First-principles data

Task: estimate the PBEsol result for Co3AsO8 (R-3m).
Answer: volume of the conventional unit cell (hexagonal axes) 372.2 Å³, number of atoms in the cell 36 and volume per atom 10.34 Å³

Task: estimate the r2SCAN result for CaCdZn2Te4 (P-4m2).
Answer: volume of the conventional unit cell 270.0 Å³ and number of atoms in the cell 8

Q: What does PET-OMAD-S (machine-learned potential) give for LiLaCdAs2 (Pmmm)?
A: The volume of the conventional unit cell (5 atoms) is 106.7 Å³.

Task: estimate the r²SCAN+rVV10 result for Ta2NbVN4 (P4mm) (remark: not the ground state; doubtful).
Answer: volume of the conventional unit cell 81.48 Å³ and number of atoms in the cell 8

Task: estimate the revPBE result for rutile tin dioxide.
Answer: volume of the conventional unit cell 79.18 Å³ and number of formula units Z 2

Task: estimate the SevenNet-l3i5 (machine-learned potential) result for CoNi (R-3m).
Answer: volume of the conventional unit cell (hexagonal axes, Z = 3) 64.38 Å³

Task: estimate the r2SCAN result for tungsten digermanide (I4/mmm).
Answer: volume of the conventional unit cell 90.34 Å³, number of atoms in the cell 6 and volume per atom 15.06 Å³

Q: What does r²SCAN+rVV10 give for NaHg2I5 (P1)?
A: The volume of the conventional unit cell (Z = 1) is 316.7 Å³.